DFT results

Compound, System, Functional, Unpaired electron count excluding 4f shells at charge +2, Unpaired electron count excluding 4f shells at charge +1, Unpaired electron count excluding 4f shells at charge 0, Unpaired electron count excluding 4f shells at charge -1
double perovskite Ba₂DySbO₆, Mg_Dy center, r2SCAN with HSE06 band edges, 1, 0.00, 1, 0.00